Simulation summary

Calculations on Fe2Ge [I4/mmm] with DFT (r2SCAN) yield a mean atoms-in-molecules (AIM) basin volume for Fe of 11.5 Å³ and a mean atoms-in-molecules (AIM) basin volume for Ge of 15.0 Å³.
Calculations on Y3RhAu [P21/c] with DFT (r2SCAN) yield a mean atoms-in-molecules (AIM) basin volume for Y of 18.6 Å³, a mean atoms-in-molecules (AIM) basin volume for Rh of 33.1 Å³ and a mean atoms-in-molecules (AIM) basin volume for Au of 37.5 Å³.
With r2SCAN+rVV10, we obtain for Cd2SbAt [I-42d] a mean atoms-in-molecules (AIM) basin volume for Cd of 28.1 Å³, a mean atoms-in-molecules (AIM) basin volume for Sb of 42.9 Å³ and a mean atoms-in-molecules (AIM) basin volume for At of 53.9 Å³.
Calculations on Hg2CdBr6 [C2/m] with r2SCAN+rVV10 yield a mean atoms-in-molecules (AIM) basin volume for Hg of 22.3 Å³, a mean atoms-in-molecules (AIM) basin volume for Cd of 17.3 Å³ and a mean atoms-in-molecules (AIM) basin volume for Br of 35.8 Å³.
Calculations on La2ZnIrO6 [R-3] with DFT (r2SCAN) yield a mean atoms-in-molecules (AIM) basin volume for La of 17.7 Å³, a mean atoms-in-molecules (AIM) basin volume for Zn of 8.1 Å³, a mean atoms-in-molecules (AIM) basin volume for Ir of 11.8 Å³ and a mean atoms-in-molecules (AIM) basin volume for O of 11.6 Å³.
Calculations on Li9NS3 [Pm-3m] with DFT (r2SCAN) yield a mean atoms-in-molecules (AIM) basin volume for Li of 3.4 Å³, a mean atoms-in-molecules (AIM) basin volume for N of 27.9 Å³ and a mean atoms-in-molecules (AIM) basin volume for S of 35.5 Å³.
Calculations on PrNi9In2 [P4/mbm] with DFT (r2SCAN) yield a mean atoms-in-molecules (AIM) basin volume for Pr of 18.5 Å³, a mean atoms-in-molecules (AIM) basin volume for Ni of 12.6 Å³ and a mean atoms-in-molecules (AIM) basin volume for In of 16.3 Å³.
With r2SCAN+rVV10, we obtain for C7H9ClN4O2 [P-1] a mean atoms-in-molecules (AIM) basin volume for C of 7.9 Å³, a mean atoms-in-molecules (AIM) basin volume for H of 6.0 Å³, a mean atoms-in-molecules (AIM) basin volume for O of 15.5 Å³, a mean atoms-in-molecules (AIM) basin volume for N of 11.8 Å³ and a mean atoms-in-molecules (AIM) basin volume for Cl of 27.2 Å³.
Calculations on FeRh2IrO8 [Cmmm] with r2SCAN+U yield a mean atoms-in-molecules (AIM) basin volume for Fe of 7.4 Å³, a mean atoms-in-molecules (AIM) basin volume for Rh of 10.8 Å³, a mean atoms-in-molecules (AIM) basin volume for Ir of 11.3 Å³ and a mean atoms-in-molecules (AIM) basin volume for O of 10.7 Å³.
Calculations on Pd7Al2Sn [I4/mmm] with DFT (r2SCAN) yield a mean atoms-in-molecules (AIM) basin volume for Pd of 19.0 Å³, a mean atoms-in-molecules (AIM) basin volume for Al of 5.6 Å³ and a mean atoms-in-molecules (AIM) basin volume for Sn of 15.8 Å³.
With DFT (r2SCAN), we obtain for wurtzite magnesium oxide a mean atoms-in-molecules (AIM) basin volume for Mg of 5.0 Å³ and a mean atoms-in-molecules (AIM) basin volume for O of 18.5 Å³.
With DFT (r2SCAN), we obtain for Ba2V2OSe2F2 [I4/mmm] a mean atoms-in-molecules (AIM) basin volume for Ba of 23.6 Å³, a mean atoms-in-molecules (AIM) basin volume for V of 11.3 Å³, a mean atoms-in-molecules (AIM) basin volume for O of 12.9 Å³, a mean atoms-in-molecules (AIM) basin volume for Se of 30.0 Å³ and a mean atoms-in-molecules (AIM) basin volume for F of 14.6 Å³.
With DFT (r2SCAN), we obtain for SmCo2P2 [I4/mmm] a mean atoms-in-molecules (AIM) basin volume for Sm of 16.4 Å³, a mean atoms-in-molecules (AIM) basin volume for Co of 11.2 Å³ and a mean atoms-in-molecules (AIM) basin volume for P of 16.2 Å³.
Calculations on TlS2AtO8 [C2/m] with DFT (r2SCAN) yield a mean atoms-in-molecules (AIM) basin volume for Tl of 29.7 Å³, a mean atoms-in-molecules (AIM) basin volume for S of 3.8 Å³, a mean atoms-in-molecules (AIM) basin volume for At of 28.9 Å³ and a mean atoms-in-molecules (AIM) basin volume for O of 17.0 Å³.
Calculations on Ba2SmNbO6 [Fm-3m] with DFT (r2SCAN) yield a mean atoms-in-molecules (AIM) basin volume for Ba of 23.8 Å³, a mean atoms-in-molecules (AIM) basin volume for Sm of 14.5 Å³, a mean atoms-in-molecules (AIM) basin volume for Nb of 8.7 Å³ and a mean atoms-in-molecules (AIM) basin volume for O of 14.4 Å³.
With r2SCAN+U, we obtain for Ca2FePtO6 [P21/c] a mean atoms-in-molecules (AIM) basin volume for Ca of 11.2 Å³, a mean atoms-in-molecules (AIM) basin volume for Fe of 7.3 Å³, a mean atoms-in-molecules (AIM) basin volume for Pt of 11.7 Å³ and a mean atoms-in-molecules (AIM) basin volume for O of 12.1 Å³.
Calculations on Ni4GeVO8 [I-4m2] with r2SCAN+U yield a mean atoms-in-molecules (AIM) basin volume for Ni of 8.3 Å³, a mean atoms-in-molecules (AIM) basin volume for Ge of 8.0 Å³, a mean atoms-in-molecules (AIM) basin volume for V of 8.2 Å³ and a mean atoms-in-molecules (AIM) basin volume for O of 11.4 Å³.
With DFT (r2SCAN), we obtain for C2HN3 [Cmc21] a mean atoms-in-molecules (AIM) basin volume for C of 3.4 Å³, a mean atoms-in-molecules (AIM) basin volume for H of 1.7 Å³ and a mean atoms-in-molecules (AIM) basin volume for N of 8.7 Å³.
Calculations on ZrRhIrZn [F-43m] with DFT (r2SCAN) yield a mean atoms-in-molecules (AIM) basin volume for Zr of 11.8 Å³, a mean atoms-in-molecules (AIM) basin volume for Rh of 17.8 Å³, a mean atoms-in-molecules (AIM) basin volume for Ir of 21.0 Å³ and a mean atoms-in-molecules (AIM) basin volume for Zn of 11.5 Å³.
With r2SCAN+rVV10, we obtain for PdSe2O5 [C2/c] a mean atoms-in-molecules (AIM) basin volume for Pd of 17.4 Å³, a mean atoms-in-molecules (AIM) basin volume for Se of 14.2 Å³ and a mean atoms-in-molecules (AIM) basin volume for O of 13.7 Å³.
With r2SCAN+rVV10, we obtain for La3BiTe2 [P-3m1] a mean atoms-in-molecules (AIM) basin volume for La of 25.0 Å³, a mean atoms-in-molecules (AIM) basin volume for Bi of 45.9 Å³ and a mean atoms-in-molecules (AIM) basin volume for Te of 43.4 Å³.
Calculations on BaCaCuSi3 [Fmmm] with DFT (r2SCAN) yield a mean atoms-in-molecules (AIM) basin volume for Ba of 25.8 Å³, a mean atoms-in-molecules (AIM) basin volume for Ca of 15.3 Å³, a mean atoms-in-molecules (AIM) basin volume for Cu of 19.8 Å³ and a mean atoms-in-molecules (AIM) basin volume for Si of 25.6 Å³.
Calculations on Bi2Ta3S6 [P63/mcm] with DFT (r2SCAN) yield a mean atoms-in-molecules (AIM) basin volume for Bi of 36.4 Å³, a mean atoms-in-molecules (AIM) basin volume for Ta of 12.9 Å³ and a mean atoms-in-molecules (AIM) basin volume for S of 22.9 Å³.
With DFT (r2SCAN), we obtain for Zr3NbAl12 [P4mm] a mean atoms-in-molecules (AIM) basin volume for Zr of 16.4 Å³, a mean atoms-in-molecules (AIM) basin volume for Nb of 20.8 Å³ and a mean atoms-in-molecules (AIM) basin volume for Al of 16.6 Å³.
With DFT (r2SCAN), we obtain for Ca2IrIn8 [P4/mmm] a mean atoms-in-molecules (AIM) basin volume for Ca of 14.3 Å³, a mean atoms-in-molecules (AIM) basin volume for Ir of 25.3 Å³ and a mean atoms-in-molecules (AIM) basin volume for In of 26.5 Å³.
Calculations on HfZrFeIr [F-43m] with DFT (r2SCAN) yield a mean atoms-in-molecules (AIM) basin volume for Hf of 13.5 Å³, a mean atoms-in-molecules (AIM) basin volume for Zr of 13.1 Å³, a mean atoms-in-molecules (AIM) basin volume for Fe of 16.1 Å³ and a mean atoms-in-molecules (AIM) basin volume for Ir of 25.2 Å³.
Calculations on SrNi4As2 [Cmmm] with DFT (r2SCAN) yield a mean atoms-in-molecules (AIM) basin volume for Sr of 18.4 Å³, a mean atoms-in-molecules (AIM) basin volume for Ni of 12.6 Å³ and a mean atoms-in-molecules (AIM) basin volume for As of 21.8 Å³.
With r2SCAN+rVV10, we obtain for Ni3PdSe8 [C2/m] a mean atoms-in-molecules (AIM) basin volume for Ni of 10.3 Å³, a mean atoms-in-molecules (AIM) basin volume for Pd of 15.1 Å³ and a mean atoms-in-molecules (AIM) basin volume for Se of 24.1 Å³.
With r2SCAN+rVV10, we obtain for YPu3Te4 [Cmmm] a mean atoms-in-molecules (AIM) basin volume for Y of 17.2 Å³, a mean atoms-in-molecules (AIM) basin volume for Pu of 23.8 Å³ and a mean atoms-in-molecules (AIM) basin volume for Te of 39.1 Å³.
With DFT (r2SCAN), we obtain for YCrS3 [Pnma] a mean atoms-in-molecules (AIM) basin volume for Y of 14.2 Å³, a mean atoms-in-molecules (AIM) basin volume for Cr of 9.5 Å³ and a mean atoms-in-molecules (AIM) basin volume for S of 22.4 Å³.
Calculations on CsYbCoO3 [Cmcm] with r2SCAN+U yield a mean atoms-in-molecules (AIM) basin volume for Cs of 33.7 Å³, a mean atoms-in-molecules (AIM) basin volume for Yb of 12.7 Å³, a mean atoms-in-molecules (AIM) basin volume for Co of 10.9 Å³ and a mean atoms-in-molecules (AIM) basin volume for O of 16.3 Å³.
Calculations on Li2ZnGeS4 [Pna21] with DFT (r2SCAN) yield a mean atoms-in-molecules (AIM) basin volume for Li of 3.7 Å³, a mean atoms-in-molecules (AIM) basin volume for Zn of 13.3 Å³, a mean atoms-in-molecules (AIM) basin volume for Ge of 12.8 Å³ and a mean atoms-in-molecules (AIM) basin volume for S of 31.7 Å³.